DFT results

DFT-PBEsol predicts that Cs2PtF4Cl2 (I4/mmm) (-1% uniaxial strain along [001]) has a frequency of the lowest Γ-point optical mode (negative values denote imaginary frequencies) of 28.36 cm^-1, an ε∞ (isotropic average) of 2.821, a mean long-wavelength refractive index of 1.680 and an optical anisotropy Δn (ne − no) of 0.146.

DFT-r2SCAN predicts that La2PtZn4Ga3 (P-4m2) has an imaginary part of the interband dielectric function at 3 eV of 11 and an imaginary part of the interband dielectric function at 5 eV of 8.2.